First-principles data

| Formula | Space group | Theory | Result |
|---|---|---|---|
| Rh3HfC | No. 221 | r2SCAN+rVV10 | unit cell volume (5 atoms) 67.90 Å³ |
| CoAl (cobalt monoaluminide) | No. 166 | PET-OMat-S (machine-learned potential) | unit cell volume (hexagonal axes, Z = 3) 74.17 Å³ |
| Sr3MgO | Pm-3m | r2SCAN meta-GGA | unit cell volume (Z = 1) 149.4 Å³; volume per atom 29.88 Å³ |
| GaFe4Cr | No. 74 | r2SCAN meta-GGA | unit cell volume (24 atoms) 295.4 Å³ |
| Cu3GeNb3O11 | No. 167 | r2SCAN+U | unit cell volume (hexagonal axes) 1204 Å³; number of atoms in the cell 108 |
| WMgLaNaO6 | No. 12 | r2SCAN meta-GGA | unit cell volume 480.4 Å³; number of atoms in the cell 40 |
| AgAuSn8 | C222 | HISS | unit cell volume 504.6 Å³; number of atoms in the cell 20 |
| Zn4CdSTe4 | No. 8 | PET-OMAD-S (machine-learned potential) | unit cell volume (20 atoms) 546.7 Å³ |